crystal  space group  system  method  remark  result  experiment
UCa2Tl3S6  C2/m  -  r2SCAN+rVV10  -  energy above the hull (EAH) 0.0 meV atom⁻¹; cohesive energy Ec 4.50 eV/atom; ρ 5.98 g cm⁻³; E_form (SOC) -1.470 eV/atom  -
erbium on top of β-Ga2O3(001)  -  -  r2SCAN meta-GGA  -  interfacial energy γ -6.68 J/m2  -
In2TlRbCl4  P2/m  -  vdW-DF2  -  average volume per atom 36 Å^3/atom  -
Au6ZrMg5  Immm  -  r2SCAN meta-GGA  -  theoretical band gap 0.0 eV  -
AuPd2Ta  I4/mmm  -  r2SCAN meta-GGA  -  Debye temperature from elastic wave velocities 297.4 K  -
Hf7Sr2O16  R-3  -  r2SCAN meta-GGA  -  average volume per atom 13 Å^3/atom  -
(100)-oriented Al2Sr3N4 surface  Pnna  -  r2SCAN meta-GGA  -  surface formation energy 1.2 J/m2  -
Y6Ag5In  Cmmm  -  r2SCAN meta-GGA  -  reflectivity at 450 nm 35 %; reflectivity at 550 nm 44 %; reflectivity at 633 nm 47 %; reflectivity at 650 nm 48 %  -
BaCa2CoF8  P2/m  -  HSE06 hybrid DFT  -  largest unsigned sphere-projected magnetic moment among cobalt sites 2.71 μ_B  -
SrB6  Pm-3m  -  r2SCAN meta-GGA  -  shear modulus 120 GPa; Young modulus 285 GPa; Poisson's ratio ν 0.19; ρ 3.44 g cm⁻³; bulk modulus −V(∂P/∂V) 153 GPa; universal anisotropic index 1.2  density = 3.39 g/cm³ (288 K)
(11-20)-oriented Ga2Au2ScY surface  P-3m1  6.6 Å thin film  HISS  doubtful: it includes the strain energy of another functional's geometry  surface formation energy 1.7 J/m2  -
BC3N  R-3m  -  r2SCAN meta-GGA  -  bulk modulus B0 142 GPa  -
IrAs3  Im-3  Sn on As's site, in the growth that favours it most  r2SCAN with HSE06 band edges  -  E_f(q = 0, EF = E_VBM) 0.31 eV; E_f(q = -1, EF = E_VBM) 0.31 eV  -
HfNaSe2  R-3m  -  derived from ABINIT (r2SCAN) and from the RPA on formation and cohesion (on r2SCAN's orbitals)  -  abs(ΔEf(RPA) − ΔEf(DFT)) 0.041 eV/atom  -
BiCuTe3  Cmc21  -  HSE06 hybrid DFT  -  theoretical smallest valence-to-conduction band gap at the same k-point 0.876 eV  -
PuAgBa3S6  R-3c  -  r2SCAN+rVV10  -  ΔEf -1.9 eV/atom  -
alpha-hexacelsian (Al2BaSi2O8)  -  -  r2SCAN meta-GGA  -  electron effective mass for density of states calculations 0.50 m₀; conduction-band effective DOS at room temperature 8.8e+18 cm^-3; E_CB2 − E_CB1 1.69 eV; hole eff. mass 8.1 m₀; hole DOS effective mass 16 m₀; hole effective density of states (Nv) at room temperature 1.6e+21 cm^-3  -
NiV2TiSi2  R-3m  -  SevenNet-l3i5 (machine-learned potential)  -  ΔEf -0.1 eV/atom  -
CdMgTeSe  R3m  -  r2SCAN meta-GGA  -  hole polaron binding energy (Fröhlich model) 30 meV; electron polaron binding energy (Fröhlich model) 14 meV  -
Ag4BrF3  Cmmm  -  HSE06 hybrid DFT  -  theoretical smallest direct band-gap energy Eg,dir 0.97 eV; theoretical band gap including spin-orbit coupling 0.95 eV; theoretical minimum direct band gap with spin-orbit coupling 0.95 eV  -
CuBa2NaH6  Fm-3m  -  HSE06 hybrid DFT  -  theoretical band gap 1.7 eV  -
wurtzite GaN  -  -  Boltzmann equation in the hybrid HSE06  -  coherence fraction κC/κL at room temperature (HSE06, BTE) 0.03 %; ratio of largest to smallest principal lattice thermal conductivity at room temperature from the phonon Boltzmann equation at the HSE06 level 1.02; lowest directional lattice thermal conductivity at room temperature from the Boltzmann transport equation with HSE06 231.88 W m-1 K-1; HSE06 mean relative line width of the phonon modes at room temperature from the Peierls-Boltzmann equation 0.18 %; orientation-averaged phonon thermal conductivity at room temperature calculated with the HSE06 hybrid functional 235.3 W m-1 K-1  thermal conductivity = 2.25 W/(cm K), or 225 W/(m K) (wurtzite, 300 K)
AlZn3Mg2  R-3m  +1.6% (0001) biaxial strain, out-of-plane dimension fixed  HSE06 hybrid DFT  without LO-TO splitting  top zone-centre optical mode 320 cm-1  -
ZrFePb2O6  Fm-3m  -  SevenNet-0 (machine-learned potential)  -  average volume per atom 13 Å^3/atom  -
Pd2AuSn2  P3m1  -  DFT-LDA  -  shear modulus 22 GPa; Young modulus 62 GPa  -
UNa8O6  R-3  -  r2SCAN+rVV10  -  C15 0.4 GPa  -
SnPtCa  P-62m  -  r2SCAN meta-GGA  -  plasma energy 3.82 eV; rms band velocity at the Fermi level 5.51 ×10⁵ m/s; ρ0λ product 20.5 ×10⁻¹⁶ Ω m²; smallest principal plasma frequency 3.35 eV; maximum plasma energy ħω_p 4.04 eV; resistivity–mean free path product along the best axis 19.3 ×10⁻¹⁶ Ω m²  -
(010)-oriented CaRbBr3 surface  Pnma  terminated by a half layer of RbBr over Br, from the bulk band edges  r2SCAN+rVV10  -  E_vac − E_VBM 6.7 eV  -
Co2LiGe  Fm-3m  -  r2SCAN meta-GGA  -  plasma energy 4.55 eV; rms band velocity at the Fermi level 5.06 ×10⁵ m/s; ρ0λ product 12.3 ×10⁻¹⁶ Ω m²  -
Ba2UZnO6  Fm-3m  Os substituting for U, 1 in 4  LDA+U  -  total magnetization of the cell 2 μ_B; maximum local spin moment 0.766 μ_B  -
Ca4AsNTe  Cmcm  -  r2SCAN+rVV10  -  single-axis rms displacement u_rms (Ca, 0 K) 0.055 angstrom; single-axis rms displacement u_rms (As, 0 K) 0.046 angstrom; single-axis rms displacement u_rms (N, 0 K) 0.058 angstrom; single-axis rms displacement u_rms (Te, 0 K) 0.039 angstrom  -
GaPd2Sr8  Cm  -  r2SCAN meta-GGA  -  4d-projected electron count per Pd site in the occupied bands 9.7; EF-referenced center of mass of the occupied Pd 4d partial DOS -2.67 eV; 4s-projected electron count per Ga site in the occupied bands 1.8; EF-referenced center of mass of the occupied Ga 4s partial DOS -5.68 eV; 4p-projected electron count per Ga site in the occupied bands 3.4; EF-referenced center of mass of the occupied Ga 4p partial DOS -0.96 eV  -